r²SCAN predicts that germanium-site silicon neighboring germanium-site arsenic in tetragonal germania has a lowest energy found relative to the nearest-neighbour configuration for defects 4.41 Å apart in charge state +1 of 0.01 eV.
r2SCAN with HSE06 band edges predicts that gallium-site magnesium in Al3As4Ga in P-43m, no. 215 has an acceptor ionization energy (0/1−) of 0.07 eV and a (0/1−) acceptor level below the conduction band of 1.82 eV.
HSE06 + spin-orbit coupling predicts that hole transport in Sb8Te9 in R-3m, no. 166 has a S at carrier concentration 1e+18 cm⁻³ and T = 300 K of 56 μV K⁻¹, a S at carrier concentration 1e+19 cm⁻³ and T = 300 K of 80 μV K⁻¹, a S at carrier concentration 1e+20 cm⁻³ and T = 300 K of 65 μV K⁻¹ and a S at carrier concentration 1e+21 cm⁻³ and T = 300 K of 38 μV K⁻¹.
r2SCAN+rVV10 with HSE06 band edges gives P2_1/c Pt5Se4(001)/Pm-3m Ca3PN(110) (remark: this method failed a lab check: a barrier's change between two metals on one substrate) an n-type SBH of 1.56 eV and a p-type SBH of 0.0633 eV.